{"compound": "MgTa2Co2", "space_group": "P4/mbm", "method": "r2SCAN meta-GGA", "ε′(633 nm)": 6.6, "imaginary part of the dielectric function at 633 nm": 25}
{"compound": "rhombohedral Ni2 Sr1 Zn1", "space_group": "#166", "method": "r2SCAN meta-GGA", "ε′(633 nm)": -1.4, "imaginary part of the dielectric function at 633 nm": 13}
{"compound": "tetragonal Al2 Rh1 Sc3", "space_group": "#123", "method": "r2SCAN meta-GGA", "ε′(633 nm)": 1.1, "imaginary part of the dielectric function at 633 nm": 27}
{"compound": "Ti3Nb2Mo", "space_group": "P21/m", "method": "r2SCAN meta-GGA", "ε′(633 nm)": -5.2, "imaginary part of the dielectric function at 633 nm": 18}
{"compound": "orthorhombic B2 Ru2 Y1", "space_group": "#70", "method": "r2SCAN meta-GGA", "ε′(633 nm)": 4.9, "imaginary part of the dielectric function at 633 nm": 22}
{"compound": "triclinic Ag4 Al2 Zn3", "space_group": "#2", "method": "r2SCAN meta-GGA", "ε′(633 nm)": -11, "imaginary part of the dielectric function at 633 nm": 28}
{"compound": "rhombohedral Ca1 Ga4 Pd2 Rh1", "space_group": "#166", "method": "r2SCAN meta-GGA", "ε′(633 nm)": -3.2, "imaginary part of the dielectric function at 633 nm": 12}
{"compound": "tetragonal Ag1 Pd6 Ti1", "space_group": "#123", "method": "r2SCAN meta-GGA", "ε′(633 nm)": -5.5, "imaginary part of the dielectric function at 633 nm": 40}
{"compound": "orthorhombic Bi2 Cs3 Pb1", "space_group": "#72", "method": "r2SCAN+rVV10", "ε′(633 nm)": 10, "imaginary part of the dielectric function at 633 nm": 8.0}
{"compound": "monoclinic Ag3 Y1 Zn1", "space_group": "#11", "method": "r2SCAN meta-GGA", "ε′(633 nm)": -18, "imaginary part of the dielectric function at 633 nm": 17}
{"compound": "SmPdSb2", "space_group": "P4/nmm", "method": "r2SCAN meta-GGA", "ε′(633 nm)": -4.4, "imaginary part of the dielectric function at 633 nm": 9.8}
{"compound": "Pd7ZnP2Te2", "space_group": "I4/mmm", "method": "r2SCAN meta-GGA", "ε′(633 nm)": -13, "imaginary part of the dielectric function at 633 nm": 25}
{"compound": "orthorhombic Mg1 Zr2", "space_group": "#63", "method": "r2SCAN meta-GGA", "ε′(633 nm)": -3.5, "imaginary part of the dielectric function at 633 nm": 21}
{"compound": "hexagonal Pt1 Ta4 Zr9", "space_group": "#194", "method": "r2SCAN meta-GGA", "ε′(633 nm)": -5.2, "imaginary part of the dielectric function at 633 nm": 21}
{"compound": "trigonal Ga2 Ir2 La1 Y1", "space_group": "#164", "method": "r2SCAN meta-GGA", "ε′(633 nm)": 2.5, "imaginary part of the dielectric function at 633 nm": 20}
{"compound": "LaRh4In6", "space_group": "I-42m", "method": "r2SCAN meta-GGA", "ε′(633 nm)": -3.4, "imaginary part of the dielectric function at 633 nm": 18}
{"compound": "trigonal Ir2 O6 Pb1", "space_group": "#162", "method": "r2SCAN meta-GGA", "ε′(633 nm)": 1.2, "imaginary part of the dielectric function at 633 nm": 3.5}
{"compound": "hexagonal Ge2 Hf3 Ru3 Si1", "space_group": "#189", "method": "r2SCAN meta-GGA", "ε′(633 nm)": 14, "imaginary part of the dielectric function at 633 nm": 22}
{"compound": "hexagonal Li1 Pt1", "space_group": "#187", "method": "r2SCAN meta-GGA", "ε′(633 nm)": -8.1, "imaginary part of the dielectric function at 633 nm": 7.2}
{"compound": "tetragonal Al1 Au5 Mg4", "space_group": "#123", "method": "r2SCAN meta-GGA", "ε′(633 nm)": -32, "imaginary part of the dielectric function at 633 nm": 16}
{"compound": "cubic As12 Rh4 Sr1", "space_group": "#204", "method": "r2SCAN meta-GGA", "ε′(633 nm)": 23, "imaginary part of the dielectric function at 633 nm": 11}
{"compound": "monoclinic Au2 In1 Sn1", "space_group": "#6", "method": "r2SCAN meta-GGA", "ε′(633 nm)": -27, "imaginary part of the dielectric function at 633 nm": 19}
{"compound": "monoclinic Hf1 N5 Sc5", "space_group": "#12", "method": "r2SCAN meta-GGA", "ε′(633 nm)": 0.47, "imaginary part of the dielectric function at 633 nm": 7.6}
{"compound": "Cu3Au-type ScPt₃", "method": "r2SCAN meta-GGA", "ε′(633 nm)": 22, "imaginary part of the dielectric function at 633 nm": 26}
{"compound": "PdPt7Bi2P2", "space_group": "I4/mmm", "method": "r2SCAN meta-GGA", "ε′(633 nm)": -9.3, "imaginary part of the dielectric function at 633 nm": 19}
{"compound": "tetragonal Al1 Mn2 Pt1", "space_group": "#119", "method": "r2SCAN meta-GGA", "ε′(633 nm)": 7.1, "imaginary part of the dielectric function at 633 nm": 26}
{"compound": "CsCl-type ScRu", "method": "r2SCAN meta-GGA", "ε′(633 nm)": 3.7, "imaginary part of the dielectric function at 633 nm": 6.4}
{"compound": "tetragonal Al1 Au2 Cu2 Mg1 Sc2", "space_group": "#115", "method": "r2SCAN meta-GGA", "ε′(633 nm)": -7.2, "imaginary part of the dielectric function at 633 nm": 9.6}
{"compound": "orthorhombic Au2 Sn1 Sr2", "space_group": "#71", "method": "r2SCAN meta-GGA", "ε′(633 nm)": -11, "imaginary part of the dielectric function at 633 nm": 14}
{"compound": "CrCo2ZnC", "space_group": "P4/mmm", "method": "r2SCAN meta-GGA", "ε′(633 nm)": 2.6, "imaginary part of the dielectric function at 633 nm": 23}
{"compound": "Cs2BaOs3O12", "space_group": "R-3m", "method": "r2SCAN meta-GGA", "ε′(633 nm)": 5.3, "imaginary part of the dielectric function at 633 nm": 0.24}
{"compound": "hexagonal La1 Ni1 Pd1", "space_group": "#187", "method": "r2SCAN meta-GGA", "ε′(633 nm)": 1.2, "imaginary part of the dielectric function at 633 nm": 25}